Computed values

crystal  symmetry  functional  result  measured
Rb2KRuO4  C2  HSE06  maximum magnitude of the atomic-sphere moment μ(Ru) 0.49 μB  -
NaAgCrBr6  P312  HSE06  maximum magnitude of the atomic-sphere moment μ(Cr) 2.92 μB; maximum magnitude of the atomic-sphere moment μ(Ag) 0.26 μB; maximum magnitude of the atomic-sphere moment μ(Br) 0.12 μB  -
TiV5(PO4)6  P1  HSE06  maximum magnitude of the atomic-sphere moment μ(V) 2.26 μB  -
MgFeAlO4  P4122  HSE06  maximum magnitude of the atomic-sphere moment μ(Fe) 4.06 μB; maximum magnitude of the atomic-sphere moment μ(O) 0.19 μB  -
Ni4Pt2O9  P-3c1  HSE06  maximum magnitude of the atomic-sphere moment μ(Ni) 1.64 μB  -
BiMoO4  Pnc2  HSE06  maximum magnitude of the atomic-sphere moment μ(Mo) 0.45 μB  -
Fe3O4  Imma  HSE06  maximum magnitude of the atomic-sphere moment μ(Fe) 4.00 μB  Fe3O4 (Fd-3m): ordered moment = 3.7 μB (powder, for Fe, 298 K, B (octahedral) site, room temperature uncertain)
Tl3Cu2Br4Cl2  I4/mmm  HSE06  maximum magnitude of the atomic-sphere moment μ(Cu) 0.27 μB  -